Y2Pt4AgGe3 in P-4m2 / DFT (r2SCAN) / plasma frequency 3.83 eV / rms Fermi velocity 3.70 ×10⁵ m/s / resistivity times mean free path 14.1 ×10⁻¹⁶ Ω m² / lowest plasma frequency 3.15 eV / highest plasma frequency 4.13 eV / resistivity times mean free path along best axis 11.8 ×10⁻¹⁶ Ω m²